Calculated properties

compound, space group, theory, result
ZrRhIrSn, F-43m, r²SCAN, magnitude of the Rh spin magnetic moment with spin-orbit coupling 0.48 μB
Pd6CuZn, P4/mmm, r²SCAN, number of electrons in occupied 4d states per Pd atom 9.4; occupied Pd 4d band centre relative to EF -2.67 eV; number of electrons in occupied 3d states per Cu atom 9.8; occupied Cu 3d band centre relative to EF -2.20 eV; number of electrons in occupied 3d states per Zn atom 10; occupied Zn 3d band centre relative to EF -7.05 eV